Task: estimate the HSE result for CrB-type SrSi (space group Cmcm).
Answer: lowest optical phonon at the zone centre (negative if imaginary) 112.0 cm⁻¹